At the GGA-PBEsol level, PdFe (space group #166) shows a total spin moment of 3.12 μB/formula unit.